{"formula": "trigonal Ba₂CrRuO₆ (barium chromium ruthenium oxide)", "sg": "P-3m1", "xc": "r2SCAN", "density [g/cm³]": 6.68, "energy above competing phases [meV/atom]": -25, "cohesive energy [eV/atom]": 5.49}